Formula, Symmetry, System, Theory, min. optical phonon freq. at Γ (imag. as negative) [cm⁻¹]
In3Al3Sb2As4, P3m1, ε_biax = -1% in the (11-20) plane, DFT (PBEsol), 28.11